{"formula": "MgSnAsP", "sg": "I2₁2₁2₁, No. 24", "case": "Sn vacancy, under the most favorable growth conditions for the defect", "xc": "r2SCAN+rVV10 with HSE06 band edges", "remark": "further charges may be stable", "formation energy with Fermi level at valence band top (charge +2) [eV]": 1.52, "formation energy with Fermi level at valence band top (charge +1) [eV]": 1.74, "formation energy with Fermi level at valence band top (charge 0) [eV]": 2.09, "formation energy with Fermi level at valence band top (charge -1) [eV]": 3.98, "formation energy with Fermi level at valence band top (charge -2) [eV]": 5.70, "formation energy with Fermi level at valence band top (charge -3) [eV]": 7.92}
{"formula": "Ba3HgAl2O5Te", "sg": "P213", "xc": "r2SCAN", "formation energy [eV per atom]": -2.66}
{"formula": "LaIr₃Si₇ (lanthanum iridium silicide)", "sg": "R3̄c, No. 167", "xc": "r2SCAN", "energy above hull [meV/atom]": 25, "cohesive energy [eV/atom]": 5.98, "density [g/cm³]": 8.75, "formation energy with spin-orbit coupling [eV/atom]": -0.695}
{"formula": "NbPtS2Se2", "sg": "Pm", "case": "sheet, 5 layers", "xc": "rVV10", "cleavage energy [J/m²]": 0.52}
{"formula": "CsTlRuCl6", "sg": "P312", "xc": "r2SCAN + SOC", "valence spin splitting [meV]": 93, "conduction spin splitting [meV]": 27, "conduction spin splitting coefficient α [eV Å]": 0.16}
{"formula": "Na₂CaCeTe₄ (sodium calcium cerium telluride)", "sg": "P2/m, No. 10", "xc": "r2SCAN+rVV10", "mean Bader charge (Na) [e]": 0.85, "mean Bader charge (Ca) [e]": 1.46, "mean Bader charge (Ce) [e]": 1.72, "mean Bader charge (Te) [e]": -1.22}
{"formula": "RhAs₂ (rhodium arsenide)", "sg": "P2₁/c, No. 14", "xc": "r2SCAN", "electron density of states mass [m_e]": 1.4, "effective density of conduction states at 300 K [per cm³]": 4.1e+19, "distance to the next conduction band [eV]": 0.00, "hole mass [m_e]": 0.47, "hole density of states mass [m_e]": 0.72, "effective density of valence states at 300 K [per cm³]": 1.5e+19}
{"formula": "CeU₄O₁₀ (cerium uranium oxide)", "sg": "I4/mmm, No. 139", "xc": "HSE06", "calculated gap of one spin [eV]": 5.41}